Calculated properties

Within r2SCAN, kappa-Hf9Re4B is found to have a unit cell volume of 523.9 Å³ and a number of formula units Z of 2. InAl3As4 [#25] was studied in vdW-DF3-opt2, where its unit cell volume equals 196.0 Å³ and its number of formula units Z equals 1. Within r2SCAN, Pb6Si3C [#119] is found to have a unit cell volume of 565.2 Å³, a number of atoms in the cell of 20 and a volume per atom of 28.26 Å³. BaSI [C2/m] was studied in PBEsol, where its unit cell volume equals 418.7 Å³ and its number of formula units Z equals 4. BiCd2VO6 [Cmc21] was studied in r2SCAN, where its unit cell volume (40 atoms) equals 561.2 Å³. Within BLYP, CdSb [Pbca] is found to have a unit cell volume of 529.4 Å³ and a number of atoms in the cell of 16. Within r²SCAN+D3(BJ)-ATM, SrPd2ZnAl [#119] is found to have a unit cell volume of 197.2 Å³, a number of formula units Z of 2 and a volume per atom of 19.72 Å³. Within r2SCAN, MgBe2Ti4N6 [#160] is found to have a unit cell volume (hexagonal axes) of 344.0 Å³ and a number of formula units Z of 3. Within PBEsol, W2MoGe2Si4 [#42] is found to have a unit cell volume (Z = 4) of 499.4 Å³. Within r²SCAN+U, YCrNbO6 [#13] is found to have a unit cell volume (Z = 8) of 817.2 Å³. Within r²SCAN+rVV10, Ge2ZnO2BrCl [#2] is found to have a unit cell volume of 253.7 Å³, a number of atoms in the cell of 14 and a volume per atom of 18.12 Å³. Within PBE, α-Hf is found to have a unit cell volume (2 atoms) of 45.09 Å³ and a volume per atom of 22.55 Å³. Mn3Pd5 [#123] was studied in r2SCAN, where its unit cell volume (Z = 1) equals 118.5 Å³. Cs3ClI2 [#164] was studied in PBEsol, where its unit cell volume (Z = 1) equals 300.5 Å³. Rh2CoAl [#225] was studied in r2SCAN, where its unit cell volume equals 207.9 Å³ and its number of formula units Z equals 4. Ca2TiSnO6 [Fm-3m] was studied in MACE-MPA-0 (machine-learned potential), where its unit cell volume equals 503.3 Å³ and its number of atoms in the cell equals 40. Within r2SCAN, InGaSnO5 [#10] is found to have a unit cell volume of 410.2 Å³, a number of atoms in the cell of 32 and a volume per atom of 12.82 Å³. Within PBE, Ag2CuSn [Pmmn] is found to have a unit cell volume (8 atoms) of 143.2 Å³ and a volume per atom of 17.90 Å³. Li3BS3 [#160] was studied in r2SCAN, where its unit cell volume (hexagonal axes) equals 374.2 Å³ and its number of atoms in the cell equals 21. Within PBEsol, Ca5Au4In [P4/mmm] is found to have a unit cell volume of 236.0 Å³ and a number of formula units Z of 1. TaNbO5 [#12] was studied in PBEsol, where its unit cell volume (Z = 4) equals 385.8 Å³. kesterite Cu2ZnSnSe4 [I-4] was studied in rev-vdW-DF2, where its unit cell volume equals 385.0 Å³ and its number of atoms in the cell equals 16. Within r2SCAN, AuBi [Cmcm] is found to have a unit cell volume of 211.4 Å³ and a number of atoms in the cell of 8. C4N4O4Ge [#14] was studied in rVV10, where its unit cell volume (52 atoms) equals 735.8 Å³ and its volume per atom equals 14.15 Å³. Within GFN1-xTB (tight binding), GeCSi4N8 [#160] is found to have a unit cell volume (hexagonal axes) of 391.5 Å³ and a number of formula units Z of 3. Within r2SCAN, CaLa2Pd3 [#123] is found to have a unit cell volume (6 atoms) of 142.8 Å³. YScPdCu [#216] was studied in PBEsol, where its unit cell volume (Z = 4) equals 300.9 Å³. UMnC2 [#62] was studied in r2SCAN, where its unit cell volume (16 atoms) equals 188.0 Å³. Within r2SCAN, Be2Si2As3P [#5] is found to have a unit cell volume (16 atoms) of 293.4 Å³. Within r2SCAN, YSc4Ir5 [#123] is found to have a unit cell volume of 172.5 Å³ and a number of formula units Z of 1. Within SevenNet-l3i5+D3(BJ) (machine-learned potential), Ga2TeSe [#160] is found to have a unit cell volume (hexagonal axes) of 332.9 Å³ and a number of formula units Z of 3. Within MACE-MPA-0+D3(BJ) (machine-learned potential), Sr4BiTe2Br [#139] is found to have a unit cell volume (16 atoms) of 579.2 Å³ and a volume per atom of 36.20 Å³.